| formula | space group | case | method | ρ(300 K) [μΩ cm] |
|---|---|---|---|---|
| Rh₃Cu | P4/mmm | - | r2SCAN | 6.5 |
| VW | Cmmm | - | PBEsol | 7.4 |
| RuRh2Zn | P4/mmm | - | r2SCAN | 11.1 |
| TaMoCo₂ | Cmmm | - | PBEsol | 15.9 |
| Hf₅MnZn₄ | P4/mmm | - | PBEsol + SOC | 41.0 |
| MgTiAuCu | F4̄3m | in the unit cell of MgTiAuAg | r2SCAN | 48.5 |
| SrPtSi₃ | I4mm | - | PBEsol + SOC | 22.0 |
| TiNiIn | P6₃/mmc | - | r2SCAN | 38.1 |
| WTiSiGe₃ | Amm2 | - | PBEsol | 14.5 |
| Sc₄NS₃ | Cmmm | - | PBEsol | 29.7 |